Computed values

Sr$_{13}$Rh$_2$(111) surface (No. 2), top layer Sr, then Sr, Sr, Sr, Sr, Sr and Rh | r2SCAN | workfunction 2.46 eV
Sc$_4$Ni$_2$RhAu (No. 166) | r2SCAN | imaginary dielectric function ε$_2$ (interband only) at 0.5 eV 50 | imaginary dielectric function ε$_2$ (interband only) at 0.75 eV 35 | imaginary dielectric function ε$_2$ (interband only) at 1 eV 15 | imaginary dielectric function ε$_2$ (interband only) at 1.25 eV 9.3 | imaginary dielectric function ε$_2$ (interband only) at 1.5 eV 8.3 | imaginary dielectric function ε$_2$ (interband only) at 2 eV 7.4